According to r2SCAN+rVV10, Tl2CdF4 (space group I4/mmm) has a conventional cell volume of 249.9 Å³ and a number of formula units Z of 2.
According to r2SCAN+rVV10, HfBaSbP (space group P4/nmm) has a conventional cell volume (8 atoms) of 246.5 Å³.
At the DFT (r2SCAN) level, Cr₂LiF₆ (space group C2/c) shows a conventional cell volume (36 atoms) of 396.0 Å³ and a volume per atom of 11.00 Å³.
According to DFT (r2SCAN), Sn₂Ni₂NbY (space group Pmn2₁) has a conventional cell volume of 233.4 Å³ and a number of atoms in the cell of 12.
At the DFT-PBEsol level, SnSi₂GeO₈ (space group P1) shows a conventional cell volume of 185.4 Å³ and a number of formula units Z of 1.
According to MACE-MPA-0 (a learned potential that was trained on PBE), at its own relaxed structure and not DFT's, AuI (space group P4₂/ncm) has a conventional cell volume (8 atoms) of 316.2 Å³.
At the DFT-PBEsol level, Ag₂AlRu₆Nb₃ (space group Immm) shows a conventional cell volume (24 atoms) of 355.4 Å³.
At the DFT (r2SCAN) level, Cs2Sr(TeO4)(TeO3) (space group P3m1) shows a conventional cell volume of 287.3 Å³ and a number of atoms in the cell of 12.
According to DFT (r2SCAN), GeSi₃O₈ (space group C2/m) has a conventional cell volume of 196.0 Å³ and a number of formula units Z of 2.
At the DFT-PBEsol level, orthorhombic PtSi shows a conventional cell volume (8 atoms) of 119.6 Å³.
At the DFT-PBEsol level, Zn₂Au₂MgSr (space group P3̄m1) shows a conventional cell volume of 123.4 Å³ and a number of atoms in the cell of 6.
According to DFT (r2SCAN), ZnSiN2 (space group R3m) has a conventional cell volume (hexagonal axes) of 125.4 Å³ and a number of formula units Z of 3.